Computed values

r2SCAN+rVV10 gives ZnCsBr3 (C2/m) an elastic constant C46 of 1.3 GPa.

r²SCAN gives Gd6UO12 (R-3) a volume per atom of 14.7 Å³ per atom.